rhombohedral MgAg₈Ga₆ in R3̄
functional: r2SCAN meta-GGA
unit-cell volume (hexagonal axes): 826.7 Å³
number of formula units Z: 3

orthorhombic TaAl₂ in Pnma
functional: PET-OMat-S (machine-learned potential)
unit-cell volume: 195.9 Å³
number of formula units Z: 4

cubic Hf₃ZrC₄ in Pm3̄m
functional: r2SCAN meta-GGA
unit-cell volume (8 atoms): 101.1 Å³

In2AlGaP3As in Cm
functional: PET-OMat-S (machine-learned potential)
unit-cell volume: 386.0 Å³
number of formula units Z: 2
volume per atom: 24.13 Å³

tetragonal Ba₂HfSe₄ in I4/mmm
functional: r2SCAN+SOC
unit-cell volume (14 atoms): 437.2 Å³

TaAlAs in C2
functional: DFT (PBEsol)
unit-cell volume (18 atoms): 287.5 Å³

trigonal CsLiAg₂Te₂ in P3̄m1
functional: r2SCAN+D3(BJ)
unit-cell volume (6 atoms): 172.7 Å³

orthorhombic TiPo₂O₆ in Aea2
functional: HSE06 hybrid DFT
unit-cell volume (Z = 4): 476.3 Å³

tetragonal MgZnO₂ in P4/mmm
functional: vdW-DF-C09
unit-cell volume (4 atoms): 38.60 Å³

orthorhombic CuTa₂O₆ (copper(II) tantalate) in Pbcn
functional: r2SCAN+U
unit-cell volume: 407.2 Å³
number of formula units Z: 4

SnPbGe2 in P3m1
functional: r2SCAN meta-GGA
unit-cell volume: 363.8 Å³
number of atoms in the cell: 12

tetragonal La₄In₂O in I4/mmm
functional: mBEEF
unit-cell volume: 417.6 Å³
number of atoms in the cell: 14

trigonal LiSrIrF₆ in P312
functional: r2SCAN meta-GGA
unit-cell volume: 126.5 Å³
number of formula units Z: 1

ullmannite-type IrBiS
functional: PET-OMat-S (machine-learned potential)
unit-cell volume (12 atoms): 239.9 Å³
volume per atom: 19.99 Å³

orthorhombic Ba₂NiSn₃ in Fmmm
functional: r2SCAN meta-GGA
unit-cell volume (48 atoms): 1556 Å³
volume per atom: 32.42 Å³

rhombohedral K₃Ag₃Sb₂ in R3̄m
functional: vdW-DF3-opt2
unit-cell volume (hexagonal axes, 24 atoms): 722.5 Å³

rhombohedral PbSi₇ in R3m
functional: DFT (PBEsol)
unit-cell volume (hexagonal axes, Z = 3): 527.0 Å³
volume per atom: 21.96 Å³

Ga2Al3As4Sb in Imm2
functional: PET-OMat-S (machine-learned potential)
unit-cell volume: 497.4 Å³
number of atoms in the cell: 20

orthorhombic Ag₃Zn₂Al in Cmmm
functional: HSE03
unit-cell volume: 193.3 Å³
number of atoms in the cell: 12
volume per atom: 16.11 Å³

orthorhombic TaNb₅Se₂₄I₂ in Cccm
functional: DFT (PBEsol)
unit-cell volume (128 atoms): 3365 Å³

Bi2Se3 in C2/m
functional: HSE06+D3
unit-cell volume (20 atoms): 586.0 Å³

monoclinic GaHfSbO₆ in P2₁
functional: r2SCAN+rVV10
unit-cell volume (36 atoms): 398.5 Å³

orthorhombic Cs₃Mn₂Se₄ in Cmcm
functional: r2SCAN+rVV10
unit-cell volume: 2566 Å³
number of formula units Z: 8

monoclinic Ba₄SnSiS₈ in Pm
functional: DFT (PBEsol)
unit-cell volume: 382.8 Å³
number of formula units Z: 1